DFT results

## Ag3SiSe4 (Pmn21)
r2SCAN+rVV10 results
formation energy from the elements: -0.24 eV atom⁻¹

## rhombohedral EuSn2P2 (R-3m)
r2SCAN+rVV10 results
formation energy from the elements: -0.65 eV atom⁻¹

## Lu3In5 (Cmmm)
PBEsol results
formation energy from the elements: -0.41 eV atom⁻¹

## cubic La12SnSi6 (Im-3)
r2SCAN results
formation energy from the elements: -0.64 eV atom⁻¹

## orthorhombic Ba7Ru2O12 (P21212)
r2SCAN results
formation energy from the elements: -2.36 eV atom⁻¹

## Y3Ni2Si2 (Immm)
r2SCAN results
formation energy from the elements: -0.73 eV atom⁻¹

## rhombohedral Sn2TaZrO6 (R3m)
r2SCAN results
formation energy from the elements: -2.34 eV atom⁻¹

## rock-salt CoO (Fm-3m)
revPBE results
formation energy from the elements: -0.50 eV atom⁻¹
experiment: formation enthalpy -237.9 kJ/mol

## MnPd3Ge2 (Pnma)
r2SCAN results
formation energy from the elements: -0.47 eV atom⁻¹

## hexagonal Sc2SbTe (P63/mmc)
r2SCAN results
formation energy from the elements: -1.27 eV atom⁻¹

## rhombohedral Pb2HgSnS4 (R-3m)
LDA results
formation energy from the elements: -0.46 eV atom⁻¹

## trigonal Hf2Pd3CuAl2 (P3m1)
r2SCAN results
formation energy from the elements: -0.72 eV atom⁻¹

## cubic Y3Pd20P6 (Fm-3m)
r2SCAN results
formation energy from the elements: -0.77 eV atom⁻¹

## tetragonal Li2PbGeS4 (I-42m)
r2SCAN results
formation energy from the elements: -0.95 eV atom⁻¹

## Mn2Co (I4/mmm)
r2SCAN results
formation energy from the elements: -0.23 eV atom⁻¹

## rhombohedral In6GaAs7 (R3)
WC results
remark: doubtful: it includes the strain energy of another functional's geometry
formation energy from the elements: -0.22 eV atom⁻¹

## orthorhombic Re2S2TeSe (Imm2)
HSE06 results
formation energy from the elements: -0.51 eV atom⁻¹

## cubic Zr4As3 (I-43d)
r2SCAN results
formation energy from the elements: -1.18 eV atom⁻¹

## La2RhIr3Sb4 (P-4m2)
r2SCAN results
formation energy from the elements: -0.82 eV atom⁻¹

## rhombohedral Ti3NbS6 (R-3)
r2SCAN results
formation energy from the elements: -1.50 eV atom⁻¹

## cubic K3ScF6 (Fm-3m)
PBEsol results
formation energy from the elements: -3.27 eV atom⁻¹

## Mn9Fe4Ga11 (Cmmm)
r2SCAN results
formation energy from the elements: -0.12 eV atom⁻¹

## Hg4Hf5N4 (R-3m)
r2SCAN results
formation energy from the elements: -1.04 eV atom⁻¹

## orthorhombic RbHg2 (Imma)
r2SCAN results
formation energy from the elements: -0.29 eV atom⁻¹

## monoclinic Rb2Ce2ScS6 (C2/m)
r2SCAN+rVV10 results
formation energy from the elements: -2.05 eV atom⁻¹

## tetragonal MgLu2SiO6 (I4/m)
r2SCAN results
formation energy from the elements: -3.33 eV atom⁻¹

## triclinic NiAsO3 (P1)
HSE06 results
formation energy from the elements: -1.34 eV atom⁻¹

## monoclinic Ce2UAs2N2 (C2/m)
r2SCAN results
formation energy from the elements: -1.64 eV atom⁻¹

## hexagonal Yb2Ni12P7 (P-6)
r2SCAN+rVV10, corrected for spin-orbit coupling results
formation energy from the elements: -0.80 eV atom⁻¹

## monoclinic Sc2Ti4Al3N3 (C2/c)
r2SCAN results
formation energy from the elements: -1.30 eV atom⁻¹

## monoclinic CoGaNbO6 (C2)
r2SCAN+U results
formation energy from the elements: -1.89 eV atom⁻¹

## tetragonal Ti4NbN4 (I4/m)
r2SCAN results
formation energy from the elements: -1.71 eV atom⁻¹